Simulation summary

We ran r2SCAN on Mn6MgSe5Te2 (space group R3m) (remark: not the ground state) and found that its cell volume V (hexagonal axes) is 1166 Å³ and its number of atoms in the cell is 42.
We ran r2SCAN on Rh2Ba5 (space group C2/c) and found that its cell volume is 1096 Å³ and its number of atoms in the cell is 28.
When Ba3Ge2Si2 (space group Immm) is calculated with r2SCAN, the volume of the conventional unit cell is 410.9 Å³, the number of atoms in the cell is 14 and the volume per atom is 29.35 Å³.
When TiTaMo4 (space group Cmmm) is calculated with LDA, the conventional cell volume (Z = 2) is 184.4 Å³.
When aragonite (calcium carbonate) is calculated with r2SCAN, the unit cell volume (Z = 4) is 224.2 Å³ and the volume per atom is 11.21 Å³.
We ran rSCAN on VHf3N (space group Pm-3m) and found that its cell volume V (5 atoms) is 83.98 Å³.
We ran r2SCAN on WUO6 (space group Fm-3m) and found that its unit cell volume is 503.0 Å³ and its number of atoms in the cell is 32.
When In2Ba6NF (space group Fm-3m) is calculated with PET-MAD-S 1.6 (machine-learned potential), the volume of the unit cell (40 atoms) is 1375 Å³ and the volume per atom is 34.37 Å³.